Crystal & Space group & Case & Method & Remark & Result \\
\hline
monoclinic Y$_4$Bi$_2$AsSe & No. 10 & - & r²SCAN+rVV10 & - & elastic stiffness C11 126 GPa; elastic stiffness C12 35.2 GPa; elastic stiffness C13 50.4 GPa; elastic stiffness C22 127 GPa; elastic stiffness C23 51.1 GPa; elastic stiffness C33 114 GPa \\
orthorhombic RbDy$_2$CuSe$_4$ & No. 63 & - & r²SCAN+rVV10 & - & shear modulus G 29.7 GPa; Young's modulus 75.0 GPa; negative ratio of transverse to axial strain 0.26; mass per unit volume 6.37 g cm⁻³; B 52.8 GPa; Ranganathan–Ostoja-Starzewski anisotropy index 0.42 \\
triclinic In$_3$AsSe$_6$ & No. 2 & (01$\bar{1}$) surface plane & r²SCAN+rVV10 & perhaps lowered by a distortion & γ$_{surf}$ 0.3 J/m^2 \\
θ-Al$_2$O$_3$ & - & Sb hopping between interstitial positions, 5+ charge state & r²SCAN & - & migration energy barrier along the [0 1 0] direction 2.69 eV; two-dimensional migration barrier ΔE$_m$ in the (1 0 0) plane (upper limit) 3.34 eV; upper-bound estimate of the three-dimensional migration energy barrier 3.50 eV \\
monoclinic TaSeS & No. 10 & - & rVV10 & - & volume per atom 22 Å^3/atom \\
tetragonal V$_4$Rh$_5$Pt$_4$ & No. 87 & - & r²SCAN & - & V magnetic moment 0.79 μB \\
Zn3Mn2Ta6O20 & P1 & - & r²SCAN+U & - & O 2p PDOS per atom integrated over occupied states 5.0; normalized first moment of the occupied O 2p projected density of states about the VBM -3.79 eV \\
orthorhombic Sc$_7$As$_2$Te$_2$ & No. 44 & - & r²SCAN+rVV10 & - & mass per unit volume 4.97 g cm⁻³; energy above the convex hull of competing phases 52 meV/atom; atomization energy per atom 4.78 eV atom⁻¹; electronic density of states at the Fermi level N(E$_F$) 0.50 per eV per atom \\
hexagonal ZnO & No. 186 & - & r²SCAN & - & maximum squared thickness-shear coupling factor 9.9 %; highest transverse thin-film piezoelectric coefficient e$_{31}$,f 1.01 C m⁻²; maximum energy harvesting figure of merit 11.7 GPa \\
tetragonal LiBiPd$_2$O$_4$ & No. 129 & - & r²SCAN & - & magnitude of e²qQ/h at the Bi site 451 MHz; highest-frequency Bi NQR line 75.2 MHz; EFG V$_{zz}$ (O) -7.05 ×10²¹ V/m²; oxygen electric field gradient (EFG) asymmetry parameter 0.67; magnitude of e²qQ/h at the O site 4.36 MHz; highest-frequency O NQR line 1.22 MHz \\
HfTi2As2 & P4/mbm & - & r²SCAN & - & Fermi-level density of states 0.44 per eV per atom \\
CsAuMgTe2 & Cmme & - & HSE & - & largest Te–ligand distance in the first coordination shell 2.830 Å \\